DFT results

We ran r²SCAN+rVV10 on GaInBeSe4 (I-4) and found that its unit-cell volume (Z = 2) is 331.0 Å³.
We ran DFT-r2SCAN on InLuF6 (R-3) and found that its unit-cell volume (hexagonal axes) is 412.1 Å³ and its number of formula units Z is 3.
We ran DFT-r2SCAN on Pb3CdSe3Te (R3m) and found that its unit-cell volume (hexagonal axes, Z = 3) is 784.9 Å³ and its volume per atom is 32.71 Å³.
When ZrGeSeTe3 (Cmc21) is calculated with PET-OMat-S+D3(BJ) (machine-learned potential), the unit-cell volume (24 atoms) is 660.7 Å³ and the volume per atom is 27.53 Å³.
We ran DFT-HSE06 on Nb4CuIn (I422) and found that its unit-cell volume (Z = 2) is 212.5 Å³.
We ran PBE+D3(BJ) on γ-InSe (R3m) and found that its unit-cell volume (hexagonal axes, Z = 6) is 351.8 Å³.
When CuAg2F4 (Cmce) is calculated with DFT-r2SCAN, the unit-cell volume (Z = 4) is 431.7 Å³.
When 1T-VSe2 is calculated with r²SCAN+rVV10, the unit-cell volume is 61.77 Å³, the number of formula units Z is 1 and the volume per atom is 20.59 Å³.